Calculated properties

Within r2SCAN meta-GGA, CoPt3Si4 (space group Pm) is found to have a conventional cell volume (8 atoms) of 113.0 Å³.
Ba₃Bi₂O (space group Cmcm) was studied in r²SCAN+rVV10, where its conventional cell volume equals 842.2 Å³, its number of atoms in the cell equals 24 and its volume per atom equals 35.09 Å³.